First-principles data

| Crystal | Symmetry | System | Method | Remark | Result |
|---|---|---|---|---|---|
| monoclinic OsPb2SrO6 | #14 | - | r2SCAN | - | Pb 6s electron count per atom (filled states) 1.8; normalized first moment of the occupied Pb 6s projected density of states about EF -7.01 eV; Pb 6p electron count per atom (filled states) 1.0; normalized first moment of the occupied Pb 6p projected density of states about EF -4.01 eV; Os 5d electron count per atom (filled states) 5.1; normalized first moment of the occupied Os 5d projected density of states about EF -5.15 eV |
| Ca3MgPNI2 | Pm | - | HSE06 | - | theoretical Eg 2.47 eV |
| orthorhombic RbH3FPO4 | #33 | - | r2SCAN | - | E_form -1.92 eV per atom |
| BaMg2MnH8 | P-3m1 | - | r2SCAN | - | energy above the ground-state hull 0.0 meV atom⁻¹; cohesive energy 2.66 eV per atom; ρ 3.25 g/cm^3 |
| monoclinic Zn2Pd8Sb | #12 | (110) surface plane, 7.7-Å-thick slab | PBEsol | - | work function φ 4.62 eV |
| 2H-MoS2 | P63/mmc | vacancy of Mo next to a vacancy of S | HSE06 | v_Mo–v_S(-3) may not be converged | total magnetization for charge state q = -3 1 μ_B |
| orthorhombic GaNiS2 | #24 | - | HSE06 | - | theoretical minimum direct band gap 1.51 eV |
| monoclinic In2Ag2Te3S | #5 | - | HSE06 | - | theoretical Eg 1.06 eV |
| anti-rutile dititanium nitride | - | cadmium replacing titanium, 1 of 16 replaced | PBEsol | - | substitution energy 4.04 eV |
| amorphous (Nb2O5)0.71(Ga2O3)0.19(Ta2O5)0.1 | - | - | r2SCAN | a learned potential made the glass | static dielectric constant ε0 21.707 |
| SrAu4In5 | C2/m | - | r2SCAN | - | volume-normalised absorption cross-section of a small spherical particle in water over 400–700 nm 17 μm²/μm³; volume-normalised absorption cross-section of a small spherical particle in water over 700–1350 nm 3.9 μm²/μm³ |
| ScPd3(110)/cubic ZnS(110) junction | - | - | r2SCAN+rVV10 | - | smallest cross-interface atomic separation 2.53 Å; dipole potential step across the interface -0.91 eV |
| Sc3HfZr2 | Pmmn | - | r2SCAN | - | lightness (L*) 78; CIE a* 2; CIELAB b* 6; chroma C* 6 |
| orthorhombic SnCo5La12 | #71 | - | r2SCAN | - | ρ 6.81 g/cm^3 |
| triclinic Ba3Te4O11 | #2 | - | r2SCAN | - | highest polar LO phonon frequency 790 cm⁻¹ |
| triclinic C20H14O2 | #2 | sulfur replacing oxygen | r2SCAN+rVV10 with HSE06 band edges | - | ε(+/0) − Ev 0.40 eV; Ec − ε(+/0) 3.18 eV |